LAK run on VNi2Al3 [P4/mmm] finished: density of states within about 0.4 eV of the Fermi energy = 0.479 states/eV per atom
GGA-PBEsol run on PtGe [Imm2], keeping the SnGe lattice finished: density of states within about 0.4 eV of the Fermi energy = 0.532 states/eV per atom, ω_max(Γ) of the simulation cell = 223.7 cm-1
MGGAC run on Nb2VCu2 [Fmmm] finished: density of states within about 0.4 eV of the Fermi energy = 0.636 states/eV per atom
HSE06 run on rock-salt GaTe [Fm-3m], Zn substituting for Ga, 1 in 27 (remark: doubtful) finished: density of states within about 0.4 eV of the Fermi energy = 0.404 states/eV per atom
r²SCAN run on TaNbCo [Fmmm], Zn dopant on a Co site (Zn_{Co}), 1/12 substitution finished: density of states within about 0.4 eV of the Fermi energy = 0.928 states/eV per atom
r²SCAN+SOC run on YbPdCu4 [F-43m], Ca dopant on an Yb site (Ca_{Yb}), 1/4 substitution (remark: doubtful: the average over energy may be far from the value at the Fermi level itself, and can even change the other way) finished: density of states within about 0.4 eV of the Fermi energy = 1.424 states/eV per atom
r²SCAN run on Ba2Pt5Si [I4mm], As dopant on a Si site (As_{Si}), 1/4 substitution finished: density of states within about 0.4 eV of the Fermi energy = 0.298 states/eV per atom
HSE06 run on MgLa2FeO6 [R-3], neutral Fe on the Mg site (Fe_{Mg}), simulation box of 40 atoms (remark: doubtful: the run may have ended in a false, metastable or unconverged electronic or spin state) finished: density of states within about 0.4 eV of the Fermi energy = 0.001 states/eV per atom, net magnetic moment of the simulation cell (spin only) = 12 Bohr magnetons, maximum local spin moment = 4.043 Bohr magnetons
LDA run on Ti4Ru2NiAl9 [P4mm] finished: density of states within about 0.4 eV of the Fermi energy = 0.709 states/eV per atom
WC run on TiAu2 [I4/mmm] finished: density of states within about 0.4 eV of the Fermi energy = 0.673 states/eV per atom, spin polarisation near the Fermi level = 21.90 %, maximum local spin moment = 0.245 Bohr magnetons
HISS run on U3ReO12 [Im-3m] (remark: doubtful) finished: density of states within about 0.4 eV of the Fermi energy = 0.198 states/eV per atom, spin polarisation near the Fermi level = 97.23 %
GGA-PBEsol run on HfNbWC3 [P3m1], Sc substituting for Hf, 1 in 4 finished: density of states within about 0.4 eV of the Fermi energy = 0.283 states/eV per atom
r²SCAN run on Sc2In3YP6 [P3m1] finished: density of states within about 0.4 eV of the Fermi energy = 0.167 states/eV per atom
HSE06 run on Ag2Sn2SiGeSe8 [C2], (010) in-plane biaxial strain of -2% finished: density of states within about 0.4 eV of the Fermi energy = 0.352 states/eV per atom
r²SCAN+rVV10 run on 6R-TaSe2, Y dopant on a Ta site (Y_{Ta}) (site 1 of 2), 1/8 substitution (remark: doubtful: the cells may differ in a second way, such as a distortion that only some of them made, so their differences needn't come from the stated change) finished: density of states within about 0.4 eV of the Fermi energy = 0.425 states/eV per atom
r²SCAN+D3(BJ) run on TiTa2VS8 [P2/m] finished: density of states within about 0.4 eV of the Fermi energy = 0.411 states/eV per atom, spin polarisation near the Fermi level = 32.38 %, maximum local spin moment = 1.589 Bohr magnetons